Calculated properties

Mg<sub>4</sub>Pd<sub>2</sub>InAl (P-6m2) was studied in DFT (r2SCAN), where its energy above the ground-state hull equals 54 meV atom⁻¹, its atomisation energy per atom equals 3.09 eV/atom, its N(E<sub>F</sub>) equals 0.32 per eV per atom, its Sommerfeld constant without mass enhancement equals 5.92 mJ/(mol K²) and its D<sub>calc</sub> equals 4.95 g cm⁻³. Ca<sub>2</sub>Ni<sub>2</sub>Ge (C2/c) was studied in DFT (r2SCAN), where its energy above the ground-state hull equals 40 meV atom⁻¹, its atomisation energy per atom equals 3.88 eV/atom, its N(E<sub>F</sub>) equals 0.57 per eV per atom, its Sommerfeld constant without mass enhancement equals 6.70 mJ/(mol K²) and its D<sub>calc</sub> equals 4.76 g cm⁻³. SrMgNi<sub>2</sub>In<sub>4</sub> (Amm2) was studied in DFT (r2SCAN), where its energy above the ground-state hull equals 93 meV atom⁻¹, its atomisation energy per atom equals 3.08 eV/atom, its N(E<sub>F</sub>) equals 0.39 per eV per atom, its Sommerfeld constant without mass enhancement equals 7.28 mJ/(mol K²) and its D<sub>calc</sub> equals 6.78 g cm⁻³. Within PBEsol+DMFT, Mn<sub>2</sub>CrCGe (I4/mcm) is found to have a Sommerfeld coefficient of 41.430 mJ/(mol K²).